We ran DFT-HSE06 on F on O's site in MoO3 [Pna21] (site 4a at 0.25 0.27 0.04) (remark: further charges may be stable) and found that its (0/+) CTL above the VBM is 2.73 eV and its (0/+) CTL below the CBM is 0.35 eV. We ran r2SCAN with HSE06 band edges on a Vac_Ti center in Ti₂O(PO₄)₂ [P1̄, triclinic] (site 2i at 0.14 0.38 0.31) and found that its (+/2+) CTL above the VBM is 1.16 eV, its (+/2+) CTL below the CBM is 3.64 eV, its (2-/-) CTL above the VBM is 2.58 eV, its (2-/-) CTL below the CBM is 2.22 eV, its (4-/3-) CTL above the VBM is 3.50 eV and its (4-/3-) CTL below the CBM is 1.29 eV. When an Al_Mg center in Mg₂CdZnSe₄ [I4̄2m, tetragonal] is calculated with DFT-HSE06, the (0/+) CTL above the VBM is 2.68 eV and the (0/+) CTL below the CBM is 0.04 eV. We ran DFT-HSE06 on an In_Cd center in CdPtGeO₅ [C2/c, monoclinic] (remark: further charges may be stable) and found that its (-/+) CTL above the VBM is 1.73 eV and its (-/+) CTL below the CBM is 0.63 eV. When an Al_Mg center in MgGa₂SiAs₄ [I4̄2m, tetragonal] is calculated with DFT-HSE06, the (0/+) CTL above the VBM is 1.54 eV and the (0/+) CTL below the CBM is 0.01 eV. When Li on Ca's site in CaGa2O4 [P21/c] (site 4e at 0.46 0.24 0.15) is calculated with DD-RSH-CAM, the (2+/3+) CTL above the VBM is 1.51 eV, the (2+/3+) CTL below the CBM is 5.29 eV, the (-/0) CTL above the VBM is 2.59 eV and the (-/0) CTL below the CBM is 4.22 eV. When interstitial H in Sr5Ga6O14 [P21/c] is calculated with DD-RSH-CAM, the (-/+) CTL above the VBM is 5.26 eV and the (-/+) CTL below the CBM is 1.37 eV. We ran DFT-HSE06 on the Au_Si–N_Si center in silicon (remark: at or just beyond a band edge in HSE06) and found that its (2-/-) CTL above the VBM is 1.17 eV and its (2-/-) CTL below the CBM is -0.03 eV. We ran DFT-r2SCAN on the B_Si–Hᵢ center in beta-silicon nitride and found that its (2-/0) CTL above the VBM is 3.42 eV. We ran r2SCAN with HSE06 band edges on a H_Ge center in germanium (remark: further charges may be stable) and found that its (3-/2-) CTL above the VBM is 0.58 eV and its (3-/2-) CTL below the CBM is 0.18 eV. We ran r2SCAN with HSE06 band edges on a Sᵢ center in Cd₃ZnS₄ [P4̄3m, cubic] and found that its (+/2+) CTL above the VBM is 0.05 eV, its (+/2+) CTL below the CBM is 2.29 eV, its (0/+) CTL above the VBM is 0.61 eV and its (0/+) CTL below the CBM is 1.72 eV. We ran r2SCAN+rVV10 with HSE06 band edges on N on Ge's site in Ga4GeSb2Te [I-42m] and found that its (0/+) CTL above the VBM is 0.72 eV and its (0/+) CTL below the CBM is 0.19 eV. When F on O's site in amorphous GeO2 (mean over sites) is calculated with DFT-HSE06 (remark: this method failed its lab check; a learned potential made the glass), the (0/+) CTL above the VBM is 3.94 eV, the (0/+) CTL below the CBM is 1.28 eV, the (-/0) CTL above the VBM is 3.66 eV, the (-/0) CTL below the CBM is 1.57 eV, the (-/+) CTL above the VBM is 3.80 eV and the (-/+) CTL below the CBM is 1.42 eV. When an Al_Zr center in Zr(PO₄)F [C2/c, monoclinic] is calculated with DFT-HSE06 (remark: further charges may be stable), the (-/0) CTL above the VBM is 0.99 eV and the (-/0) CTL below the CBM is 5.14 eV. We ran PBE0 on the C_O–Gaᵢ center in monoclinic gallium oxide and found that its (+/3+) CTL above the VBM is 2.34 eV. We ran r2SCAN with HSE06 band edges on a Vac_In center in InGa₂N₃ [Cmc2₁, orthorhombic] (remark: further charges may be stable) and found that its (3-/2-) CTL above the VBM is 2.03 eV and its (3-/2-) CTL below the CBM is 0.13 eV. We ran PBE0 on the Al_Si–B_Si center in alpha-quartz silica (remark: the host may rearrange around Al_Si–B_Si(0)) and found that its (-/0) CTL above the VBM is 2.40 eV. When interstitial Te in BeTe [F-43m] is calculated with DFT-HSE06, the (+/2+) CTL above the VBM is 0.22 eV, the (+/2+) CTL below the CBM is 2.48 eV, the (0/+) CTL above the VBM is 0.38 eV and the (0/+) CTL below the CBM is 2.32 eV. When a Vac_Sr center in Sr₅SeS₄ [C2/m, monoclinic] (site 2a at 0 0 0) is calculated with r2SCAN+rVV10 with HSE06 band edges, the (2-/-) CTL above the VBM is 0.88 eV and the (2-/-) CTL below the CBM is 2.42 eV. We ran r2SCAN+rVV10 with HSE06 band edges on W on Sb's site in Ag3SbSe2S2 [C2] (remark: further charges may be stable) and found that its (0/+) CTL above the VBM is 1.06 eV and its (0/+) CTL below the CBM is 0.02 eV. We ran DFT-HSE06 on N on O's site in Sr6SnO8 [Fm-3m] (site 24e at 0.21 0 0) (remark: further charges may be stable) and found that its (2+/3+) CTL above the VBM is 1.27 eV, its (2+/3+) CTL below the CBM is 2.70 eV, its (0/2+) CTL above the VBM is 1.40 eV, its (0/2+) CTL below the CBM is 2.56 eV, its (-/0) CTL above the VBM is 2.58 eV and its (-/0) CTL below the CBM is 1.38 eV. When a Si_N center in Ca₄(CN₂)N₂ [Pnma, orthorhombic] (site 4c at 0.45 0.25 0.13) is calculated with DFT-HSE06 (remark: further charges may be stable), the (-/0) CTL above the VBM is 0.55 eV and the (-/0) CTL below the CBM is 2.24 eV. When Se vacancy in Zn2SeS [P3m1] is calculated with DFT-HSE06, the (0/2+) CTL above the VBM is 1.17 eV, the (0/2+) CTL below the CBM is 1.49 eV, the (2-/0) CTL above the VBM is 2.64 eV and the (2-/0) CTL below the CBM is 0.01 eV. We ran r2SCAN+rVV10 with HSE06 band edges on a Vac_As center in LiBaAs [P6̄m2, hexagonal] (remark: further charges may be stable) and found that its (+/2+) CTL above the VBM is 0.70 eV, its (+/2+) CTL below the CBM is 0.52 eV, its (0/+) CTL above the VBM is 1.22 eV and its (0/+) CTL below the CBM is 0.01 eV.